Q: What does DFT-r2SCAN give for Ni3Sb2Te2 (Cm)?
A: The total magnetic moment per formula unit is 0.00 μB.

Task: estimate the DFT-HSE06 result for Y2C3N6 (R-3c).
Answer: total magnetic moment per formula unit 0.00 μB

Q: What does DFT-r2SCAN give for TcCsO4 (Pnma)?
A: The total magnetic moment per formula unit is 0.00 μB.

Q: What does DFT-r2SCAN give for Al3GaO6 (P-1)?
A: The total magnetic moment per formula unit is 0.00 μB.

Q: What does r2SCAN+rVV10 give for EuCs2H4 (I4/mmm)?
A: The total magnetic moment per formula unit is 0.00 μB.

Q: What does DFT-r2SCAN give for PbPd9 (Cmmm) (remark: the magnetic order is undecided)?
A: The total magnetic moment per formula unit is 0.00 μB.

Task: estimate the DFT-r2SCAN result for Ti3Sm2O9 (P-3c1) (remark: 4f moments left out).
Answer: total magnetic moment per formula unit 0.00 μB

Q: What does r2SCAN+rVV10 give for In2Sr3Ge3O12 (Ia-3d)?
A: The total magnetic moment per formula unit is 0.00 μB.